Calculated properties

MnV2Br6 (C2/m) by r²SCAN+U+rVV10 => mean Bader charge on manganese atoms 1.35 e, mean Bader charge on vanadium atoms 1.34 e, mean Bader charge on bromine atoms -0.67 e
Y₂FeCo₃Si₄ (P4̄m2) by r2SCAN => mean Bader charge on yttrium atoms 1.73 e, mean Bader charge on iron atoms -0.56 e, mean Bader charge on cobalt atoms -0.67 e, mean Bader charge on silicon atoms -0.22 e
RuAsP (Pmn2₁) by r2SCAN => mean Bader charge on ruthenium atoms 0.11 e, mean Bader charge on arsenic atoms 0.00 e, mean Bader charge on phosphorus atoms -0.11 e
La₄Ag₃Ga₂ (P3̄m1) by r2SCAN => mean Bader charge on lanthanum atoms 1.22 e, mean Bader charge on silver atoms -0.83 e, mean Bader charge on gallium atoms -1.21 e
Mg₃MnCl₈ (R3̄m) by r²SCAN+U+rVV10 => mean Bader charge on magnesium atoms 1.74 e, mean Bader charge on manganese atoms 1.45 e, mean Bader charge on chlorine atoms -0.83 e
liebenbergite (nickel(II) orthosilicate) by r²SCAN+U => mean Bader charge on nickel atoms 1.36 e, mean Bader charge on silicon atoms 3.29 e, mean Bader charge on oxygen atoms -1.50 e
C₁₁H₁₀N₂ (P1̄) by r²SCAN+rVV10 => mean Bader charge on carbon atoms 0.19 e, mean Bader charge on hydrogen atoms 0.07 e, mean Bader charge on nitrogen atoms -1.35 e
orthorhombic europium orthosilicate by r2SCAN => mean Bader charge on europium atoms 1.60 e, mean Bader charge on silicon atoms 3.29 e, mean Bader charge on oxygen atoms -1.62 e
ScHf₃Co₄ (Pmmm) by r2SCAN => mean Bader charge on scandium atoms 1.48 e, mean Bader charge on hafnium atoms 1.37 e, mean Bader charge on cobalt atoms -1.39 e
MgNiSn₂ (Cmmm) by r2SCAN => mean Bader charge on magnesium atoms 1.48 e, mean Bader charge on nickel atoms -1.21 e, mean Bader charge on tin atoms -0.14 e
SrCuScTe₂S (Cmcm) by r2SCAN => mean Bader charge on strontium atoms 1.50 e, mean Bader charge on copper atoms 0.31 e, mean Bader charge on scandium atoms 1.75 e, mean Bader charge on tellurium atoms -1.14 e, mean Bader charge on sulfur atoms -1.28 e
Cs₆AuI₂Br₃ (C2/m) by r²SCAN+rVV10 => mean Bader charge on cesium atoms 0.82 e, mean Bader charge on gold atoms -0.79 e, mean Bader charge on iodine atoms -0.80 e, mean Bader charge on bromine atoms -0.84 e
LaCu₁₁Al (C2/m) by r2SCAN => mean Bader charge on lanthanum atoms 1.53 e, mean Bader charge on copper atoms -0.28 e, mean Bader charge on aluminum atoms 1.58 e
MgZn2Fe3O8 (R-3m) by r²SCAN+U => mean Bader charge on magnesium atoms 1.75 e, mean Bader charge on zinc atoms 1.35 e, mean Bader charge on iron atoms 1.93 e, mean Bader charge on oxygen atoms -1.28 e
CeMgTl (P-62m) by r2SCAN => mean Bader charge on cerium atoms 1.31 e, mean Bader charge on magnesium atoms 1.26 e, mean Bader charge on thallium atoms -2.57 e
Hf₄GaC₂Sb (P6̄m2) by r2SCAN => mean Bader charge on hafnium atoms 1.68 e, mean Bader charge on gallium atoms -1.10 e, mean Bader charge on carbon atoms -2.27 e, mean Bader charge on antimony atoms -1.05 e